Calculated properties

r²SCAN gives Ta2NbZn (P21/m) an average atomic basin volume of tantalum from Bader analysis of 17.8 Å3, an average atomic basin volume of niobium from Bader analysis of 17.0 Å3 and an average atomic basin volume of zinc from Bader analysis of 15.9 Å3.

r²SCAN gives RhBiAs (No. 14) an average atomic basin volume of rhodium from Bader analysis of 17.9 Å3, an average atomic basin volume of bismuth from Bader analysis of 24.9 Å3 and an average atomic basin volume of arsenic from Bader analysis of 20.2 Å3.

r²SCAN predicts that Ca<sub>2</sub>Cu<sub>4</sub>AgGa<sub>3</sub> (No. 115) has an average atomic basin volume of calcium from Bader analysis of 14.0 Å3, an average atomic basin volume of copper from Bader analysis of 17.7 Å3, an average atomic basin volume of silver from Bader analysis of 21.4 Å3 and an average atomic basin volume of gallium from Bader analysis of 19.4 Å3.

r2SCAN+rVV10 predicts that Rb<sub>2</sub>BeBr<sub>4</sub> (No. 11) has an average atomic basin volume of rubidium from Bader analysis of 28.4 Å3, an average atomic basin volume of beryllium from Bader analysis of 2.1 Å3 and an average atomic basin volume of bromine from Bader analysis of 40.9 Å3.

r2SCAN+rVV10 predicts that U2KRb3Se6 (#12) has an average atomic basin volume of rubidium from Bader analysis of 29.4 Å3, an average atomic basin volume of potassium from Bader analysis of 20.9 Å3, an average atomic basin volume of uranium from Bader analysis of 21.6 Å3 and an average atomic basin volume of selenium from Bader analysis of 40.0 Å3.

r²SCAN predicts that ordered Hf<sub>0.5</sub>Zr<sub>0.5</sub>PdCuIn (No. 115) has an average atomic basin volume of hafnium from Bader analysis of 14.0 Å3, an average atomic basin volume of zirconium from Bader analysis of 14.2 Å3, an average atomic basin volume of palladium from Bader analysis of 20.2 Å3, an average atomic basin volume of copper from Bader analysis of 15.5 Å3 and an average atomic basin volume of indium from Bader analysis of 18.1 Å3.

r²SCAN gives Mg6RhPd (I4/mmm) an average atomic basin volume of magnesium from Bader analysis of 13.0 Å3, an average atomic basin volume of rhodium from Bader analysis of 39.1 Å3 and an average atomic basin volume of palladium from Bader analysis of 32.0 Å3.

r²SCAN gives PaTcSiH<sub>2</sub> (No. 63) an average atomic basin volume of protactinium from Bader analysis of 18.3 Å3, an average atomic basin volume of technetium from Bader analysis of 15.8 Å3, an average atomic basin volume of silicon from Bader analysis of 16.3 Å3 and an average atomic basin volume of hydrogen from Bader analysis of 4.4 Å3.

r²SCAN gives ScMgPd (No. 189) an average atomic basin volume of scandium from Bader analysis of 12.8 Å3, an average atomic basin volume of magnesium from Bader analysis of 7.0 Å3 and an average atomic basin volume of palladium from Bader analysis of 37.7 Å3.

r²SCAN predicts that Au<sub>2</sub>Sb (No. 12) has an average atomic basin volume of gold from Bader analysis of 21.8 Å3 and an average atomic basin volume of antimony from Bader analysis of 22.2 Å3.

r²SCAN predicts that Li<sub>3</sub>Tm<sub>3</sub>ZrS<sub>8</sub> (No. 166) has an average atomic basin volume of lithium from Bader analysis of 3.9 Å3, an average atomic basin volume of thulium from Bader analysis of 14.1 Å3, an average atomic basin volume of zirconium from Bader analysis of 12.3 Å3 and an average atomic basin volume of sulfur from Bader analysis of 30.6 Å3.

r²SCAN predicts that CaNi<sub>2</sub>Si<sub>3</sub> (No. 12) has an average atomic basin volume of calcium from Bader analysis of 12.2 Å3, an average atomic basin volume of nickel from Bader analysis of 14.4 Å3 and an average atomic basin volume of silicon from Bader analysis of 15.4 Å3.